orthorhombic CuIMnTe in I2_12_12_1 was studied in r2SCAN, where its unit cell volume (Z = 4) equals 474.4 Å³.
hexagonal PdScTe3 in P6_3/mmc was studied in r2SCAN+rVV10, where its volume of the unit cell (Z = 4) equals 539.0 Å³.
CuPt-ordered InAlP2 in R3m was studied in r2SCAN+rVV10, where its cell volume V (hexagonal axes) equals 273.7 Å³, its number of atoms in the cell equals 12 and its volume per atom equals 22.81 Å³.
Within r2SCAN, Au2InAlS2Se2 in C2 is found to have a unit-cell volume of 399.0 Å³ and a number of formula units Z of 2.
monoclinic AuBr2ClNa2Rb2 in P2/m was studied in r2SCAN, where its volume of the unit cell equals 271.8 Å³ and its number of formula units Z equals 1.
Within SOGGA, Mg3CdIr4Rh4Al4 in P-43m is found to have a cell volume of 223.1 Å³, a number of atoms in the cell of 16 and a volume per atom of 13.94 Å³.
Within SCAN+rVV10, tetragonal CsGa2KPb2 in P4mm is found to have a volume of the conventional unit cell of 202.6 Å³ and a number of formula units Z of 1.
tetragonal La2O5W in P4/nmm was studied in r2SCAN, where its volume of the unit cell (16 atoms) equals 236.6 Å³.